r2SCAN predicts that Rb8Zn4Ge4O17 in P2_1, #4 has a K_0 of 60 GPa.
r2SCAN gives CuAlTeS in Cc a K_0 of 69 GPa.
r2SCAN predicts that Cu4TlSe3 in P4/mmm, #123 has a K_0 of 51 GPa.
r2SCAN gives SrAs2P in C2/m, #12 a K_0 of 46 GPa.
MACE-MPA-0 (machine-learned potential) predicts that Sn2Ni in I4/mcm, #140 has a K_0 of 91 GPa.
r²SCAN+rVV10 gives CdPtMgLi in F-43m, #216 a K_0 of 84 GPa.
r2SCAN predicts that Pd6TaMg in P4/mmm, #123 has a K_0 of 173 GPa.
r2SCAN predicts that SrPd2Au4 in I4/mmm has a K_0 of 116 GPa.